Computed values

Cl [No. 64] was studied in r²SCAN+D3(BJ), where its structural energy difference relative to the I-43m form equals -116.5 meV/atom.